Simulation summary

Al₄FeSc in #51; r²SCAN; net moment 0.00 μB per atom
ThFeCl₆ in #15; r²SCAN+U+rVV10; net moment 0.00 μB per atom